Simulation summary

At the r2SCAN level, Pd₂Ca₅Sb (I4/mcm) shows a shear modulus of 19.5 GPa, a Young's modulus of 50.3 GPa, a Poisson ratio of 0.29, a density of 3.98 g/cm³, a hydrostatic bulk modulus of 39.2 GPa and a universal anisotropy index of 0.47.